At the r2SCAN level, GeSiO4 (I-4) shows a Cv (T = 50 K) of 15.6 J/(mol K), a Cv (T = 100 K) of 38.4 J/(mol K), a Cv (T = 200 K) of 73.2 J/(mol K), a Cv (T = 298 K) of 96.0 J/(mol K), a Cv (T = 600 K) of 128.4 J/(mol K) and a Cv (T = 1000 K) of 141.0 J/(mol K). At the r2SCAN+rVV10 level, In1 Se3 (P1, triclinic) shows a Cv (T = 50 K) of 43.2 J/(mol K), a Cv (T = 100 K) of 72.8 J/(mol K), a Cv (T = 200 K) of 91.2 J/(mol K), a Cv (T = 298 K) of 95.6 J/(mol K), a Cv (T = 600 K) of 98.8 J/(mol K) and a Cv (T = 1000 K) of 99.2 J/(mol K). At the r2SCAN level, La1 O12 Sc4 Y3 (Pm, monoclinic) shows a Cv (T = 50 K) of 52 J/(mol K), a Cv (T = 100 K) of 156 J/(mol K), a Cv (T = 200 K) of 316 J/(mol K), a Cv (T = 298 K) of 396 J/(mol K), a Cv (T = 600 K) of 468 J/(mol K) and a Cv (T = 1000 K) of 488 J/(mol K). According to r2SCAN+rVV10, As2 B1 Rb3 (C2/c, monoclinic) has a Cv (T = 50 K) of 84.0 J/(mol K), a Cv (T = 100 K) of 111.6 J/(mol K), a Cv (T = 200 K) of 130.2 J/(mol K), a Cv (T = 298 K) of 136.8 J/(mol K), a Cv (T = 600 K) of 145.2 J/(mol K) and a Cv (T = 1000 K) of 147.6 J/(mol K). According to r2SCAN, Al2 Cr3 Cu1 S8 (R3m, rhombohedral) has a Cv (T = 50 K) of 41 J/(mol K), a Cv (T = 100 K) of 136 J/(mol K), a Cv (T = 200 K) of 258 J/(mol K), a Cv (T = 298 K) of 302 J/(mol K), a Cv (T = 600 K) of 336 J/(mol K) and a Cv (T = 1000 K) of 344 J/(mol K). At the r2SCAN+U level, Ce2SiO4Te (Pbcm) shows a Cv (T = 50 K) of 40.8 J/(mol K), a Cv (T = 100 K) of 84.0 J/(mol K), a Cv (T = 200 K) of 130.4 J/(mol K), a Cv (T = 298 K) of 155.2 J/(mol K), a Cv (T = 600 K) of 184.0 J/(mol K) and a Cv (T = 1000 K) of 193.6 J/(mol K). At the r2SCAN level, Cu2 S2 Se1 Si1 (Imm2, orthorhombic) shows a Cv (T = 50 K) of 39.6 J/(mol K), a Cv (T = 100 K) of 79.2 J/(mol K), a Cv (T = 200 K) of 118.2 J/(mol K), a Cv (T = 298 K) of 133.2 J/(mol K), a Cv (T = 600 K) of 145.2 J/(mol K) and a Cv (T = 1000 K) of 148.2 J/(mol K). At the r2SCAN+U+rVV10 level, saltonseaite (K3NaMnCl6) (R-3c, rhombohedral) shows a Cv (T = 50 K) of 100 J/(mol K), a Cv (T = 100 K) of 197 J/(mol K), a Cv (T = 200 K) of 251 J/(mol K), a Cv (T = 298 K) of 263 J/(mol K), a Cv (T = 600 K) of 272 J/(mol K) and a Cv (T = 1000 K) of 273 J/(mol K). At the r2SCAN level, Gd2W3O12 (Pbcn) shows a Cv (T = 50 K) of 104 J/(mol K), a Cv (T = 100 K) of 187 J/(mol K), a Cv (T = 200 K) of 277 J/(mol K), a Cv (T = 298 K) of 323 J/(mol K), a Cv (T = 600 K) of 386 J/(mol K) and a Cv (T = 1000 K) of 408 J/(mol K). At the r2SCAN+rVV10 level, Ga1 Sb1 Se5 Sr2 (Cmc2_1, orthorhombic) shows a Cv (T = 50 K) of 97.2 J/(mol K), a Cv (T = 100 K) of 170.1 J/(mol K), a Cv (T = 200 K) of 207.9 J/(mol K), a Cv (T = 298 K) of 216.9 J/(mol K), a Cv (T = 600 K) of 222.3 J/(mol K) and a Cv (T = 1000 K) of 224.1 J/(mol K). At the r2SCAN level, RbAgO (I4/mmm) shows a Cv (T = 50 K) of 31.8 J/(mol K), a Cv (T = 100 K) of 48.3 J/(mol K), a Cv (T = 200 K) of 61.8 J/(mol K), a Cv (T = 298 K) of 67.5 J/(mol K), a Cv (T = 600 K) of 72.6 J/(mol K) and a Cv (T = 1000 K) of 74.1 J/(mol K). According to r2SCAN, MgHf3N4 (Pm-3m) has a Cv (T = 50 K) of 24.0 J/(mol K), a Cv (T = 100 K) of 63.2 J/(mol K), a Cv (T = 200 K) of 120.8 J/(mol K), a Cv (T = 298 K) of 153.6 J/(mol K), a Cv (T = 600 K) of 185.6 J/(mol K) and a Cv (T = 1000 K) of 194.4 J/(mol K).